First-principles data

formula & space group & functional & unit cell volume (8 atoms) [Å³] \\
\hline
tetragonal intermetallic W2NiIr4Ga & P4/mmm & r2SCAN meta-GGA & 112.4 \\